First-principles data

Task: estimate the r²SCAN result for SrCu4As2 (R-3m, rhombohedral).
Answer: density 6.93 g/cm³, energy above competing phases 28 meV/atom, cohesive energy 3.71 eV/atom and states at Fermi level 0.21 per eV per atom

Task: estimate the r2SCAN+rVV10 shifted to the HSE06 gap result for Sr3P2 (Ia-3, cubic).
Answer: refractive index at long wavelengths 2.39, electronic permittivity 5.69, refractive index at 589 nm 2.76, onset of direct absorption at 1 per μm 2.41 eV, theoretical onset above band gap 0.38 eV and onset of direct absorption at 10 per μm 2.65 eV